r2SCAN and r2SCAN+rVV10 gives wurtzite aluminium antimonide [P63mc] an ε∞ of 10.0, an ionic dielectric constant of 1.28, an index of refraction (n) of 3.16, a linear birefringence of 0.069, an electronic zero-frequency reflectivity R(0) of 0.270 and an optical polarizability of 10.4 Å³ per formula unit. When AlSb (F-43m) is measured, the refractive index is 3.2 (298 K). When AlSb (cubic, F-43m) is measured, the electronic permittivity is 10.2.
HSE06 predicts that trigonal LiAc(SO4)2 [P-3m1] has a calculated lowest direct bandgap of 7.35 eV, a calculated E_gap with SO coupling of 7.36 eV and a calculated lowest direct bandgap including spin-orbit interaction of 7.36 eV.